DFT results

With r2SCAN+rVV10, we obtain for TlHgScCl6 (P-31c) an electric field gradient V_zz at Tl of -1.37 ×10²¹ V/m², a quadrupole asymmetry parameter for thallium of 0.00, an electric field gradient V_zz at Sc of -0.39 ×10²¹ V/m², a quadrupole asymmetry parameter for scandium of 0.00, an absolute value of eQV_zz/h at the scandium nucleus of 2.08 MHz and a highest-frequency Sc NQR line of 0.446 MHz.
Calculations on Au2SiTe3 (Cc) with r2SCAN+rVV10 yield a hydrostatic pressure coefficient of the energy gap of -49.8 meV/GPa, a computed change in band gap per unit volumetric strain of 1.46 eV, a computed a_V (lowest direct gap) of 1.42 eV and a bulk modulus of 29.4 GPa.
With PBEsol+DMFT, we obtain for MnWO4 (manganese(II) tungstate) (P-1) (cell parameters taken from CuWO4) a largest screened d-shell local moment in the paramagnetic phase of 4.759 Bohr magnetons and a maximum instantaneous local moment of a d shell of 4.785 Bohr magnetons.
With r2SCAN+rVV10, we obtain for BaCaSe2 (P4/nmm) a first-neighbor distance r(Ca–Se) of 2.88 Å and a first-neighbor distance r(Ba–Se) of 3.17 Å.
Calculations on Si at the I position in CsIO3 (cesium iodate) (R3m) (25% Si doping, -1.6% biaxial strain in the (0001) plane) with PBEsol+D3 yield a net spin magnetic moment per cell of 1 Bohr magnetons and a largest local spin magnetic moment μ_spin of 0.095 Bohr magnetons.
With r2SCAN+U shifted to the HSE06 gap, we obtain for Fe5O7F3 (Pmn2_1) a long-wavelength index of refraction of 2.78, a high-frequency dielectric constant ε_∞ of 7.71, a real refractive index (589 nm) of 3.01, an optical anisotropy Δn in the long-wavelength limit of 0.339, a birefringence at a wavelength of 589 nm of 0.372 and an E_onset (direct absorption, α = 1/μm) of 1.49 eV.
With r2SCAN+rVV10, we obtain for a zircon GdVO4(100)/hexagonal CdSe(10-10) stack an ideal work of separation (W_sep) of 0.343 J/m², a smallest cross-interface atomic separation of 2.40 Å and an interface dipole barrier of -0.532 eV.
With r²SCAN, we obtain for LaFeCoC2 (I-4m2) a bare intraband plasma frequency ħω_p of 3.82 eV, a smallest eigenvalue of the unscreened plasma frequency tensor of 3.70 eV, a lowest plasmon frequency of 12.24 eV, an α_s (opaque sample) of 46 %, a T_vis of a 10 nm film of 24 % and a hyperbolic bandwidth of 0.00 eV.
Calculations on Sr3Ge2O7 (I4/mmm) with HSE06 yield a ΔH_f of -2.4 eV atom⁻¹.
With r²SCAN, we obtain for Gd2FeNi (P6_3/mmc) an average volume per atom of 24 Å³ per atom.
With r2SCAN+rVV10 shifted to the HSE06 gap, we obtain for CsNa2TlI4 (P2/m) a long-wavelength index of refraction of 1.95, a high-frequency dielectric constant ε_∞ of 3.81, a real refractive index (589 nm) of 2.03, an optical anisotropy Δn in the long-wavelength limit of 0.063, a birefringence at a wavelength of 589 nm of 0.078 and an Abbe no. of 17.
With r²SCAN, we obtain for Mn3FeCo2Ni6 (Pmm2) ((001) in-plane biaxial strain of +2%, no out-of-plane cell relaxation) (remark: doubtful: it relaxed to a cell whose proportions differ from the given one's by over 8%) a computed band gap of 0.0 eV.
Calculations on a (10-11)-oriented NiMn(SeO4)2 surface (P-3m1) (outermost layer half a layer of Ni, subsurface 2 O, from the bulk band edges) with r2SCAN+U yield a surface electron affinity of 5.6 eV.
Calculations on KNaTeBr6 (P312) with LDA (remark: doubtful) yield a conduction-band effective mass of 1.79 m0.
With r2SCAN+rVV10, we obtain for Ba2GeP2 (P2_1/c) a stiffness coefficient c46 of -6.0 GPa.
With r2SCAN+rVV10, we obtain for La2Se3 (R-3c) an E(VB) − E(VB−1) of 0.00 eV.
Calculations on C6H6N2O2 (Pna21) with r2SCAN+D3(BJ)-ATM yield a computed band gap of 2.9 eV.
With r2SCAN+rVV10, we obtain for Fm-3m Ag(110) on P-4m2 AlInAs2(100) [zincblende (110)] a smallest cross-interface atomic separation of 2.58 Å and an interface dipole barrier of -0.587 eV.
Calculations on Rb4Y2CdHfO8 (P312) with G0W0@r2SCAN yield a bandgap calculated with G0W0 of 5.29 eV.
Calculations on Na3Tl2InO6 (C2/m) with r²SCAN yield an E above hull of 3 meV atom⁻¹, a cohesive energy E_c of 3.67 eV atom⁻¹, a mass per unit volume of 7.28 g/cm³ and a heat of formation with spin-orbit effects included of -1.416 eV atom⁻¹.
Calculations on InGa5B2P8 (R3m) (cell parameters taken from InGa5B2As8) with PBEsol yield a lowest zone-center optical phonon frequency (negative if imaginary) of 39.44 1/cm.
Calculations on calcite-type cadmium carbonate with r²SCAN yield a constant-volume temperature coefficient of the bandgap at 300 K of -1.03 meV/K, a constant-volume zero-point band-gap renormalisation of -483 meV and a phonon-induced band gap shift at 300 K (fixed lattice, including zero-point motion) of -679 meV.
Calculations on Ca2Au2PSb (P3m1) (at p = 4 GPa) with HSE06 yield a near-Fermi-level density of states (DOS, window half-width ≈ 0.2 eV) of 0.037 states/eV per atom.
With r2SCAN+rVV10 with HSE06 band edges, we obtain for the tetragonal ZrAl3(001)/orthorhombic LaAsTe(001) interface (remark: this method failed a lab check: a barrier's change between two metals on one substrate) an electron Schottky barrier of 0.08 eV.